Simulation summary

## Co3FeN4 (P-43m)
r2SCAN results
density: 6.32 g/cm³
energy above competing phases: 126 meV/atom
cohesive energy: 4.69 eV/atom
states at Fermi level: 0.49 per eV per atom